Within DFT (r2SCAN), Ag3VO4 [I-42m] is found to have a total magnetic moment of 0.00 μB/formula unit.

Within r2SCAN+rVV10, Sr2Nb2O7 [P41212] is found to have a total magnetic moment of 0.00 μB/formula unit.

CaMnSi [P4/nmm] was studied in DFT (r2SCAN) (remark: other calculations of this phase find no net moment), where its total magnetic moment equals 2.32 μB/formula unit.

Within r2SCAN+rVV10, NaGe30MoTe32 [R3m] (remark: the magnetic order is undecided) is found to have a total magnetic moment of 3.00 μB/formula unit.

Within DFT (r2SCAN), PuRhH5 [Immm] is found to have a total magnetic moment of 5.13 μB/formula unit.

Zr2Al3C4 [P63/mmc] was studied in DFT (r2SCAN), where its total magnetic moment equals 0.00 μB/formula unit.

Within r2SCAN+rVV10, Ca3Bi2 [R-3c] is found to have a total magnetic moment of 0.00 μB/formula unit.

CoPdNi2 [I-4m2] was studied in DFT (r2SCAN) (remark: another spin order may be lower), where its total magnetic moment equals 3.67 μB/formula unit.

CsCeCdSe3 [Cmcm] was studied in vdW-DF-cx, where its total magnetic moment equals 1.00 μB/formula unit.

Cu4ZrSe4 [I-42m] was studied in hybrid DFT (HSE06), where its total magnetic moment equals 0.00 μB/formula unit.

Gd7ZrTa8O32 [C2] was studied in DFT (r2SCAN) (remark: the magnetic order is undecided), where its total magnetic moment equals 20.00 μB/formula unit.

Fe3GaSn2 [P6/mmm] was studied in BEEF-vdW, where its total magnetic moment equals 0.00 μB/formula unit.